triclinic C20H16F8I4O4 [P-1] by r2SCAN+rVV10 shifted to the HSE06 gap -> RI at 589 nm (vibration direction 22° from a) 1.58, refractive index at 589 nm nearly normal to the ac plane 1.79, refractive index at 589 nm at 7° to the c axis 1.91
orthorhombic Na2BaH4 [Cmcm] by r2SCAN+rVV10 shifted to the HSE06 gap -> a-axis refractive index at 589 nm 1.89, refractive index nb at 589 nm 1.86, n (E ∥ c, λ = 589 nm) 1.84
orthorhombic Sr2WO5 [Cmcm] by r2SCAN shifted to the HSE06 gap -> a-axis refractive index at 589 nm 1.99, refractive index nb at 589 nm 2.00, n (E ∥ c, λ = 589 nm) 2.01
monoclinic Sr4PI5 [C2/m] by r2SCAN+rVV10 shifted to the HSE06 gap -> refractive index at 589 nm normal to the ab plane 2.13, a-axis refractive index at 589 nm 2.15, refractive index nb at 589 nm 2.16
monoclinic Cd5(BO3)3F [Cm] by r2SCAN shifted to the HSE06 gap -> refractive index at 589 nm at 14° to the c axis 1.79, refractive index nb at 589 nm 1.83, RI at 589 nm (vibration direction 24° from a) 1.86
monoclinic Na3CeF7 [Cm] by r2SCAN shifted to the HSE06 gap -> RI at 589 nm (vibration direction 23° from a) 1.47, refractive index at 589 nm at 16° to the c axis 1.48, refractive index nb at 589 nm 1.50
monoclinic PdC4N2H6Br2 [P21/c] by r2SCAN+rVV10 shifted to the HSE06 gap -> RI at 589 nm (vibration direction 24° from a) 1.77, refractive index nb at 589 nm 1.88, refractive index at 589 nm at 24° to the c axis 1.94
monoclinic RbKVSeS2 [C2/m] by r2SCAN+rVV10 shifted to the HSE06 gap -> refractive index nb at 589 nm 2.09, RI at 589 nm (vibration direction 18° from a) 2.38, refractive index at 589 nm at 56° to the c axis 2.62
monoclinic C5H5N5O5 [C2/c] by r2SCAN+rVV10 shifted to the HSE06 gap -> RI at 589 nm (vibration direction 35° from a) 1.53, refractive index nb at 589 nm 2.43, refractive index at 589 nm at 55° to the c axis 2.75
Sr(BrO3)2·H2O [C2/c] by r2SCAN shifted to the HSE06 gap -> refractive index nb at 589 nm 1.75, RI at 589 nm (vibration direction 23° from a) 1.76, refractive index at 589 nm at 66° to the c axis 1.88
orthorhombic NH4PbI3 [Pnma] by r2SCAN+rVV10 shifted to the HSE06 gap -> a-axis refractive index at 589 nm 2.35, refractive index nb at 589 nm 2.42, n (E ∥ c, λ = 589 nm) 2.36
triclinic C32H30Mn2N2O10 [P-1] by r2SCAN+rVV10 shifted to the HSE06 gap -> real part of the refractive index at 589 nm with the electric field 32° off the b axis 1.57, RI at 589 nm (vibration direction 6° from a) 1.82, refractive index at 589 nm at 24° to the c axis 1.94
monoclinic RbAgMnCl5 [C2/c] by r2SCAN+U+rVV10 shifted to the HSE06 gap -> n (E ∥ c, λ = 589 nm) 0.37, refractive index nb at 589 nm 1.52, RI (589 nm, ⊥ bc plane) 1.82
monoclinic K2ErYTe4 [P2/m] by r2SCAN+rVV10 shifted to the HSE06 gap -> refractive index at 589 nm normal to the ab plane 2.57, refractive index nb at 589 nm 2.86, a-axis refractive index at 589 nm 2.86
CoCmO3 [R-3c] by r2SCAN+U shifted to the HSE06 gap -> ordinary refractive index at 589 nm 2.65, n (E ∥ c, λ = 589 nm) 2.57
orthorhombic Cs2AgP [Cmcm] by r2SCAN+rVV10 shifted to the HSE06 gap -> a-axis refractive index at 589 nm 2.57, refractive index nb at 589 nm 3.39, n (E ∥ c, λ = 589 nm) 3.41
La2GeAt2 [P-3m1] by r2SCAN shifted to the HSE06 gap+SOC -> ordinary refractive index at 589 nm 2.16, n (E ∥ c, λ = 589 nm) 2.94
monoclinic CsNa4Br5 [C2/m] by r2SCAN+rVV10 shifted to the HSE06 gap -> n (λ = 589 nm, E nearly ⊥ bc) 1.69, refractive index nb at 589 nm 1.69, refractive index at 589 nm at 10° to the c axis 1.71
orthorhombic Ba2SnSb2 [Cmc21] by r2SCAN+rVV10 shifted to the HSE06 gap -> a-axis refractive index at 589 nm 4.00, refractive index nb at 589 nm 3.87, n (E ∥ c, λ = 589 nm) 4.14
rhombohedral RbTaCl6 [R-3m] by r2SCAN+rVV10 shifted to the HSE06 gap -> ordinary refractive index at 589 nm 1.99, n (E ∥ c, λ = 589 nm) 1.98
monoclinic CsTlAgBr6 [C2] by r2SCAN+rVV10 shifted to the HSE06 gap -> RI at 589 nm (vibration direction 35° from a) 1.89, refractive index at 589 nm at 42° to the c axis 2.57, real part of the refractive index at 589 nm with the electric field 8° off the b axis 2.53
tetragonal CaAgAsO4 [I-4] by r2SCAN shifted to the HSE06 gap -> ordinary refractive index at 589 nm 1.70, n (E ∥ c, λ = 589 nm) 1.68
orthorhombic CsAgHgSe2 [Cmme] by r2SCAN+rVV10 shifted to the HSE06 gap -> a-axis refractive index at 589 nm 2.75, refractive index nb at 589 nm 2.86, n (E ∥ c, λ = 589 nm) 2.70
trigonal Mg2Ga2Te5 [P-3m1] by r2SCAN+rVV10 shifted to the HSE06 gap -> ordinary refractive index at 589 nm 3.13, n (E ∥ c, λ = 589 nm) 3.86
triclinic Rb2LiPS4 [P-1] by r2SCAN+rVV10 shifted to the HSE06 gap -> real part of the refractive index at 589 nm with the electric field 30° off the b axis 2.01, refractive index at 589 nm at 40° to the c axis 2.01, RI at 589 nm (vibration direction 55° from a) 2.02
trigonal NaYMgCl6 [P-31c] by r2SCAN+rVV10 shifted to the HSE06 gap -> ordinary refractive index at 589 nm 1.73, n (E ∥ c, λ = 589 nm) 1.71
orthorhombic Sr2HgSbAs [Cmc21] by r2SCAN shifted to the HSE06 gap+SOC -> a-axis refractive index at 589 nm 4.20, refractive index nb at 589 nm 3.58, n (E ∥ c, λ = 589 nm) 4.01
hexagonal RbLuO2 [P63/mmc] by r2SCAN shifted to the HSE06 gap -> ordinary refractive index at 589 nm 1.91, n (E ∥ c, λ = 589 nm) 1.85
K3GaSe3 [C2/m] by r2SCAN+rVV10 shifted to the HSE06 gap -> refractive index at 589 nm at 37° to the c axis 2.03, refractive index nb at 589 nm 2.11, RI at 589 nm (vibration direction 49° from a) 2.13
monoclinic KCo2ScCl8 [C2/m] by r2SCAN+U+rVV10 shifted to the HSE06 gap -> refractive index nb at 589 nm 1.77, RI at 589 nm (vibration direction 28° from a) 1.78, refractive index at 589 nm at 21° to the c axis 1.81
orthorhombic BaAgScSe2S [Cmcm] by r2SCAN shifted to the HSE06 gap -> a-axis refractive index at 589 nm 3.02, refractive index nb at 589 nm 2.79, n (E ∥ c, λ = 589 nm) 2.89
monoclinic C4H2N2NiO5S [P21] by r2SCAN+rVV10 shifted to the HSE06 gap -> refractive index nb at 589 nm 1.85, n (λ = 589 nm, E nearly ⊥ bc) 1.87, refractive index at 589 nm at 10° to the c axis 2.02